First-principles data

With r²SCAN, we obtain for SnZn2Mg8 (space group C2/m, no. 12) a cell volume (22 atoms) of 460.5 Å³ and a volume per atom of 20.93 Å³.

With SevenNet-l3i5 (machine-learned potential), we obtain for Cr3GaB4 (space group Pmmm) a unit cell volume of 71.62 Å³ and a number of formula units Z of 1.